DFT results

Crystal & System & Method & Remark & Result \\
\hline
YO glass (atomic ratio Y:O = 40:60) & $\mathrm{Yb_{Y}}$ center, mean over sites & HSE06 & this method missed its lab check; a learned potential made the glass; often inside a band & vertical level above valence band (charge 0 to -1) 5.54 eV; vertical level below conduction band (charge 0 to -1) -0.34 eV \\
AlMgO glass (atomic ratio Al:Mg:O = 28.6:14.3:57.1) & $\mathrm{C_{O}}$ center, mean over sites & HSE06 & this method missed its lab check; a learned potential made the glass & vertical level above valence band (charge 0 to +1) 0.70 eV; vertical level below conduction band (charge 0 to +1) 4.48 eV; vertical level above valence band (charge -1 to 0) 1.37 eV; vertical level below conduction band (charge -1 to 0) 3.81 eV; vertical level above valence band (charge -2 to -1) 2.57 eV; vertical level below conduction band (charge -2 to -1) 2.60 eV \\